r2SCAN gives Hg2SiOF6 (Fd-3m) a conventional cell volume of 964.8 Å³ and a number of atoms in the cell of 80.
r2SCAN+rVV10 gives Rb2LaDyS4 (P2/m) a conventional cell volume of 228.9 Å³, a number of formula units Z of 1 and a volume per atom of 28.61 Å³.
r2SCAN+rVV10 predicts that MgSnTe2 (P4/mmm) has a conventional cell volume (Z = 1) of 116.4 Å³.
r2SCAN+rVV10 predicts that Be4AlSbTe4 (R3m) has a conventional cell volume (hexagonal axes, Z = 3) of 716.4 Å³.
PBEsol predicts that ErPt (Pnma) has a conventional cell volume (Z = 4) of 170.3 Å³ and a volume per atom of 21.29 Å³.
r2SCAN+rVV10 predicts that LiBaAl3N4 (Cm) has a conventional cell volume of 214.9 Å³, a number of formula units Z of 2 and a volume per atom of 11.94 Å³.
r2SCAN gives Ta2PdAu3 (P4mm) a conventional cell volume of 101.2 Å³ and a number of atoms in the cell of 6.
r2SCAN gives Li3N4 (I4/mmm) a conventional cell volume (Z = 2) of 150.9 Å³.
PET-MAD-S 1.6+D3(BJ) (machine-learned potential) predicts that Al2InGaTeSe3 (Pm) has a conventional cell volume of 433.8 Å³ and a number of formula units Z of 2.
PBE gives RbTaO3 (Amm2) a conventional cell volume of 137.2 Å³ and a number of atoms in the cell of 10.
vdW-DF3-opt1 gives SrHfO3 (R-3c) a conventional cell volume (hexagonal axes) of 407.4 Å³ and a number of formula units Z of 6.
PBEsol predicts that Li2PbGeTe3Se (Cm) has a conventional cell volume of 442.6 Å³ and a number of formula units Z of 2.
rigid-ion Morse (force field) gives ZnGeO3 (Amm2) a conventional cell volume (Z = 2) of 139.8 Å³.
r2SCAN+rVV10 predicts that Ba40ZrBi15O16 (I4/mmm) has a conventional cell volume of 4902 Å³ and a number of atoms in the cell of 144.
PBEsol predicts that MnW3 (Fm-3m) has a conventional cell volume of 232.4 Å³, a number of formula units Z of 4 and a volume per atom of 14.53 Å³.
r2SCAN predicts that PdNiAuIn (Pmmm) has a conventional cell volume of 62.22 Å³ and a number of formula units Z of 1.